First-principles data

[r2SCAN+U] MoHf2CeO8 (Cmmm, No. 65): average volume of cerium atoms by Bader partitioning = 15.5 Å3, average volume of hafnium atoms by Bader partitioning = 10.2 Å3, average volume of molybdenum atoms by Bader partitioning = 10.6 Å3, average volume of oxygen atoms by Bader partitioning = 13.8 Å3